{"formula": "nickel aluminum arsenide (Ni8AlAs2)", "sg": "#71", "xc": "r²SCAN", "nearest-neighbour bond length d(Ni–As) [Å]": 2.36, "nearest-neighbour bond length d(Ni–Al) [Å]": 2.44}
{"formula": "Sr6TeS4", "sg": "#63", "xc": "r²SCAN+rVV10", "nearest-neighbour bond length d(Sr–S) [Å]": 2.92, "nearest-neighbour bond length d(Sr–Te) [Å]": 3.32}
{"formula": "α-strontium cyanamide", "xc": "r²SCAN", "nearest-neighbour bond length d(C–N) [Å]": 1.23, "nearest-neighbour bond length d(Sr–N) [Å]": 2.61}
{"formula": "Sc2MgPd4Ga intermetallic", "sg": "#123", "xc": "r²SCAN", "nearest-neighbour bond length d(Pd–Ga) [Å]": 2.75, "nearest-neighbour bond length d(Sc–Pd) [Å]": 2.75, "nearest-neighbour bond length d(Mg–Pd) [Å]": 2.79}